First-principles data

At the r2SCAN level, AlGaPt₂Sr₂ (space group Ibam) shows an electron occupation of the 3p subshell per aluminum atom of 2.2 and a normalized first moment of the occupied Al 3p projected density of states about E_F of -3.52 eV.
At the r2SCAN level, InZn₂Y₂ (space group Cmmm) shows an electron occupation of the 5p subshell per indium atom of 2.6 and a normalized first moment of the occupied In 5p projected density of states about E_F of -2.01 eV.
According to r2SCAN, SnZrSrBaO₆ (space group F4̄3m) has an electron occupation of the 5p subshell per tin atom of 0.9, a centroid of the occupied Sn 5p PDOS (E_VBM = 0) of -3.70 eV, an electron occupation of the 2p subshell per oxygen atom of 5.1 and a centroid of the occupied O 2p PDOS (E_VBM = 0) of -1.76 eV.
At the r2SCAN level, Ga₉Ru₅Ca₂ (space group I4/mmm) shows an electron occupation of the 4d subshell per ruthenium atom of 7.5, a normalized first moment of the occupied Ru 4d projected density of states about E_F of -2.16 eV, an electron occupation of the 4s subshell per gallium atom of 1.1, a normalized first moment of the occupied Ga 4s projected density of states about E_F of -6.91 eV, an electron occupation of the 4p subshell per gallium atom of 2.2 and a normalized first moment of the occupied Ga 4p projected density of states about E_F of -3.53 eV.